Calculated properties

Compound & Symmetry & Method & Result \\
\hline
tetragonal hafnium titanate (HfTiO₄) & I4₁md & DFT (PBEsol) & conventional cell volume 275.2 Å³; number of atoms in the cell 24 \\
rhombohedral Hf₄Sn₂N₃ & R-3m & DFT (r2SCAN) & volume of the conventional unit cell (hexagonal axes, Z = 3) 418.5 Å³ \\
cubic Mg₄Hf₄Cu₃AgAu₄ & P-43m & DFT (PBEsol) & cell volume 273.3 Å³; number of atoms in the cell 16 \\
orthorhombic Ta₄ReN₃ & Amm2 & DFT (r2SCAN) & volume of the unit cell (16 atoms) 195.4 Å³; volume per atom 12.21 Å³ \\